3R-niobium disulfide (space group No. 160); r²SCAN+rVV10; magnetic moment: 0.0 μ_B/atom